| compound | space group | theory | result |
|---|---|---|---|
| Ag2CO3 | No. 12 | PBE | conventional cell volume 336.5 Å³; number of formula units Z 4; volume per atom 14.02 Å³ |
| FeGdGeO5 | No. 55 | r2SCAN+U | volume of the unit cell 366.7 Å³; number of formula units Z 4 |
| Ag2BeS2Se2Si | No. 7 | r2SCAN+rVV10 | volume of the conventional unit cell 326.9 Å³; number of atoms in the cell 16; volume per atom 20.43 Å³ |
| C15 Ni2Zr | - | mBEEF | unit cell volume (Z = 8) 326.4 Å³; volume per atom 13.60 Å³ |
| zinc-blende NV | - | WC | unit-cell volume (Z = 4) 85.11 Å³ |
| HfZn | No. 221 | PBEsol | cell volume (2 atoms) 34.48 Å³ |
| SSeZr | No. 156 | optB88-vdW | unit cell volume (Z = 1) 72.69 Å³; volume per atom 24.23 Å³ |
| B2Co5MnPa2 | No. 127 | r²SCAN | volume of the unit cell (20 atoms) 255.4 Å³ |
| Nb2Ru | No. 164 | PBEsol | unit-cell volume 96.00 Å³; number of formula units Z 2; volume per atom 16.00 Å³ |
| N2NbTa | No. 44 | PBEsol | cell volume 85.12 Å³; number of formula units Z 2 |
| Ni4AlGe3 | Im-3m | PET-OMat-S (machine-learned potential) | volume of the unit cell (Z = 2) 202.5 Å³ |
| Al2GaP3 | No. 119 | PBEsol | conventional cell volume 244.3 Å³; number of formula units Z 2 |
| Al2Be3NiTi3 | No. 189 | r²SCAN | unit cell volume 118.4 Å³; number of atoms in the cell 9 |
| Pd4Pt4Sn | No. 139 | r²SCAN | volume of the conventional unit cell 278.5 Å³; number of atoms in the cell 18 |
| Au3In5La2 | No. 36 | r²SCAN | unit cell volume 960.4 Å³; number of atoms in the cell 40 |
| CaMgTi4O8 | Amm2 | revPBE | unit cell volume (28 atoms) 299.6 Å³; volume per atom 10.70 Å³ |
| Cs2O13Si2U3 | No. 166 | r2SCAN+U | cell volume V (hexagonal axes) 1033 Å³; number of atoms in the cell 60 |
| MnP-type NiSi | Pnma | r2SCAN+rVV10 | volume of the unit cell 94.48 Å³; number of atoms in the cell 8; volume per atom 11.81 Å³ |
| Cd5HgSeTe5 | P1 | PBEsol | unit cell volume (12 atoms) 400.4 Å³ |
| Ti3W4C7 | P3m1 | r²SCAN | unit cell volume (14 atoms) 143.9 Å³; volume per atom 10.28 Å³ |
| Ag4Sn | No. 87 | r²SCAN | conventional cell volume (10 atoms) 184.7 Å³ |
| SrPdZn | P-6m2 | PET-OMat-S (machine-learned potential) | unit cell volume 73.95 Å³; number of formula units Z 1; volume per atom 24.65 Å³ |
| Mo3Al4 | I4/mmm | r2SCAN+rVV10 | volume of the conventional unit cell 211.5 Å³; number of atoms in the cell 14 |
| Cu6InRh3Sn2 | No. 12 | PBEsol | cell volume 336.1 Å³; number of atoms in the cell 24 |